Simulation summary

Calculations on Al<sub>2</sub>Y (I4<sub>1</sub>/amd, no. 141) with r²SCAN yield a volume of the unit cell (Z = 4) of 271.3 Å³. With r2SCAN+rVV10, we obtain for HgInAsSe (R3m) a volume of the unit cell (hexagonal axes) of 342.7 Å³ and a number of atoms in the cell of 12. Calculations on GeS<sub>2</sub> (P6<sub>3</sub>/mmc, no. 194) with rev-vdW-DF2 yield a volume of the unit cell of 111.3 Å³, a number of atoms in the cell of 6 and a volume per atom of 18.55 Å³. With LDA, we obtain for Sn<sub>2</sub>In<sub>3</sub>CuAg<sub>2</sub> (Pm, no. 6) a volume of the unit cell of 168.2 Å³, a number of formula units Z of 1 and a volume per atom of 21.03 Å³. Calculations on CaZn3O4 (R3m) with LDA yield a volume of the unit cell (hexagonal axes) of 304.2 Å³ and a number of formula units Z of 3. Calculations on Mg2Al4Si5O18 (Cccm) with r²SCAN yield a volume of the unit cell (Z = 4) of 1557 Å³. With PBEsol, we obtain for Ru<sub>2</sub>ThGe<sub>2</sub> (I4/mmm, no. 139) a volume of the unit cell (Z = 2) of 178.4 Å³. Calculations on GaNiLa (P-6m2, no. 187) with PBEsol yield a volume of the unit cell of 61.51 Å³ and a number of formula units Z of 1. Calculations on KBiS2 (R-3m) with PBE yield a volume of the unit cell (hexagonal axes) of 334.6 Å³ and a number of formula units Z of 3. Calculations on wurtzite ZnTe with LDA yield a volume of the unit cell of 108.0 Å³, a number of formula units Z of 2 and a volume per atom of 26.99 Å³. With MACE-MPA-0 (machine-learned potential), we obtain for Cd<sub>2</sub>Ta<sub>3</sub> (I4/mmm, no. 139) (remark: doubtful: it relaxed to a cell whose proportions differ from the given one's by over 8%) a volume of the unit cell of 193.3 Å³ and a number of atoms in the cell of 10. With r²SCAN, we obtain for ZnIr<sub>3</sub> (C2/m, no. 12) a volume of the unit cell (8 atoms) of 112.3 Å³. With PBEsol, we obtain for Al<sub>4</sub>CuNi<sub>2</sub> (R3m, no. 160) a volume of the unit cell (hexagonal axes, Z = 3) of 278.3 Å³ and a volume per atom of 13.25 Å³. With r²SCAN, we obtain for HfNi<sub>2</sub>Ge (Cmcm, no. 63) a volume of the unit cell (16 atoms) of 224.0 Å³. With r2SCAN+U, we obtain for Mn2ScO5 (Pbam) a volume of the unit cell (32 atoms) of 326.4 Å³ and a volume per atom of 10.20 Å³. Calculations on Rb<sub>3</sub>Te<sub>2</sub>Se (P3, no. 143) with PBEsol yield a volume of the unit cell of 509.8 Å³ and a number of atoms in the cell of 12.